crystal; space group; case; method; remark; result
LiPbGdSe3 (lithium lead gadolinium selenide); C2/m; -; r2SCAN+rVV10; -; "Vzz at the Li nucleus -0.092 ×10²¹ V/m²; Li quadrupolar asymmetry parameter ηQ 0.46; magnitude of e²qQ/h at the Li site 0.089 MHz; highest pure quadrupole resonance frequency of lithium 0.046 MHz; Vzz at the Pb nucleus 14.7 ×10²¹ V/m²; Pb quadrupolar asymmetry parameter ηQ 0.09"
SnS2; I-42d; -; r²SCAN; -; directionally averaged hole effective mass (harmonic mean) 0.696 m₀
VNi6Pt; P-6m2; -; r²SCAN; -; "ε2 at 0.5 eV excluding the intraband (Drude) term 154; ε2 at 0.75 eV excluding the intraband (Drude) term 82; ε2 at 1 eV excluding the intraband (Drude) term 60; ε2 at 1.25 eV excluding the intraband (Drude) term 46; ε2 at 1.5 eV excluding the intraband (Drude) term 38; ε2 at 2 eV excluding the intraband (Drude) term 29"
orthorhombic LaGaO3(100)/orthorhombic Sr2Nb2O7(010) stack; -; -; r2SCAN+rVV10 with HSE06 band edges; -; "valence band step from Sr2Nb2O7 to LaGaO3 0.770 eV; conduction band step from Sr2Nb2O7 to LaGaO3 2.22 eV"
PaPu2ZrN4; P2/m; -; r²SCAN; -; N(EF) including spin-orbit coupling 0.33 per eV per atom
V4Mn5Si (vanadium manganese silicide); P4/mmm; -; r²SCAN; -; "shear modulus μ 88.2 GPa; Young's modulus 205 GPa; Poisson's ratio 0.16; theoretical density 6.43 g/cm3; inverse volume compressibility 99.8 GPa; elastic anisotropy (universal index) 0.23"
PrPtPb intermetallic; F-43m; -; r²SCAN; -; formation enthalpy -0.90 eV atom⁻¹
BaCu2GaS4 (barium copper gallium sulfide); I-42m; -; GGA-PBEsol; without LO-TO splitting; highest optical phonon frequency at Γ 365 cm-1
PtCu3Zn intermetallic; C2/m; -; r²SCAN; -; resistivity × MFP, worst axis 10.4 ×10⁻¹⁶ Ω m²
Ba3Ag2Zn2P4 (barium silver zinc phosphide); P-3m1; -; r2SCAN+rVV10; -; "11 component of the elastic stiffness tensor in Voigt notation 117 GPa; 12 component of the elastic stiffness tensor in Voigt notation 38.0 GPa; 13 component of the elastic stiffness tensor in Voigt notation 34.9 GPa; 33 component of the elastic stiffness tensor in Voigt notation 105 GPa; 44 component of the elastic stiffness tensor in Voigt notation 35.2 GPa; 14 component of the elastic stiffness tensor in Voigt notation -2.5 GPa"
USi3 (uranium silicide); Pm-3m; (111) slab; r²SCAN; -; surface energy 1.24 J m⁻²
GdBiCr2O6 (gadolinium bismuth chromium oxide); Pmn2_1; (010) slab; r²SCAN; -; E_vac − E_VBM 5.07 eV
K2AuP (potassium gold phosphide); Cmcm; holes; r2SCAN+SOC; The undoped crystal's own electrons and holes change the coefficient by 10 μV/K or more up to 10¹⁹ per cm³ at 900 K, and the second set's often at heavier doping and lower temperature too. Those values hang on the gap, and on giving electrons and holes the same relaxation time. r2SCAN usually makes a gap too narrow. HSE06 gives these bands a gap of 1.41 eV; "thermoelectric power at 900 K and a carrier density of 1e+18 cm⁻³ 185 μV K⁻¹; thermoelectric power at 900 K and a carrier density of 1e+19 cm⁻³ 576 μV K⁻¹; thermoelectric power at 900 K and a carrier density of 1e+20 cm⁻³ 389 μV K⁻¹; thermoelectric power at 900 K and a carrier density of 1e+21 cm⁻³ 195 μV K⁻¹"
ZrFeNiAl intermetallic; F-43m; -; r²SCAN; -; "Bader volume averaged over Zr sites 13.1 Å^3; Bader volume averaged over Fe sites 17.0 Å^3; Bader volume averaged over Ni sites 17.1 Å^3; Bader volume averaged over Al sites 9.7 Å^3"
Ti3Ru4Si (titanium ruthenium silicide); R-3m; -; r²SCAN; -; "L* (CIELAB colour) 81; a* (CIELAB colour) 1; b* 1; CIELAB chroma C* 1"
C11H16Cl3N5Pd; P-1; -; r2SCAN+rVV10 shifted to the HSE06 gap; -; "direct absorption edge (α = 1 μm⁻¹) 4.12 eV; calculated onset–gap separation (E_onset − E_gap) 0.26 eV; direct absorption edge (α = 10 μm⁻¹) 5.00 eV; linear absorption coefficient (direct transitions, 589 nm) 0.00 per μm; ideal solar cell efficiency for a 0.5 μm thick absorber with direct absorption only 0.0 %"
K2MgZnAs2; P-4m2; -; GGA-PBEsol; doubtful; "average high-frequency dielectric constant 9.014; average κL at room temperature 2.630 W m-1 K-1; basal-plane (⊥ c) lattice thermal conductivity at room temperature 3.353 W m-1 K-1; c-axis lattice thermal conductivity at room temperature 1.184 W m-1 K-1; isotropic average of the lattice thermal conductivity tensor at room temperature in the absence of isotopic disorder 2.663 W m-1 K-1; orientationally averaged refractive index in the long-wavelength limit 3.002"
Sr2Pd3Sb2As; Immm; -; r²SCAN; -; "absorption cross section per particle volume (C_abs/V) for a small sphere immersed in water, 400 to 700 nm 18 μm²/μm³; absorption cross section per particle volume (C_abs/V) for a small sphere immersed in water, 700 to 1350 nm 9.5 μm²/μm³"
SrAu2O4 (strontium gold oxide); I4_1/a; fluorine-on-oxygen substitution (FO), in equilibrium with the phases into which the crystal would decompose; r2SCAN with HSE06 band edges; further charges may be stable; "formation energy at the VBM for charge state +1 0.51 eV; formation energy at the VBM for charge state 0 2.40 eV; formation energy at the VBM for charge state -1 5.03 eV"
Rb2USe2S2; Immm; -; r2SCAN+rVV10; -; "average QTAIM charge of Rb 0.82 e; average QTAIM charge of U 2.05 e; average QTAIM charge of Se -0.92 e; average QTAIM charge of S -0.93 e"
Ta6S; C2/c; at 300 K; r²SCAN; "metallic, and in good metals electrons carry most of the heat; the lattice part leaves out scattering by electrons, so may be too high"; "κL 6.7 W m-1 K-1; lattice thermal conductivity κ_pure of isotopically pure material 6.7 W m-1 K-1; κph with boundary scattering for 100 nm grains 4.0 W m-1 K-1; phonon thermal diffusivity Dph 3.0 mm²/s; heat capacity at constant volume (Cv) 2.23 MJ/(m³ K); heat-capacity-weighted anharmonic linewidth (% of frequency) 0.53"
SrMgNiF6; P-31c; -; r2SCAN+U; -; "magnitude of e²qQ/h at the Mg site 1.24 MHz; highest pure quadrupole resonance frequency of magnesium 0.373 MHz; Vzz at the Ni nucleus 0.34 ×10²¹ V/m²; Ni quadrupolar asymmetry parameter ηQ 0.00; magnitude of e²qQ/h at the Ni site 1.33 MHz; highest pure quadrupole resonance frequency of nickel 0.663 MHz"
amorphous As20Sb27Te53; -; -; r2SCAN+rVV10; a learned potential made the glass; mass per unit volume 5.70 g/cm3
NbPtSi on GaN(000-1); -; -; r²SCAN; -; areal energy density of the interface 2.16 J m⁻²